Simulation summary

DFT (r2SCAN) predicts that K2HgSnS4 (I-42m) has a volume of the conventional unit cell (16 atoms) of 415.2 Å³.
DFT (r2SCAN) predicts that Cr2NiAu (P4/mmm) has a volume of the conventional unit cell (Z = 1) of 56.29 Å³.